crystal; space group; method; energy of formation [eV/atom]
SnHgAu2S3Te; Cm; PBEsol; -0.10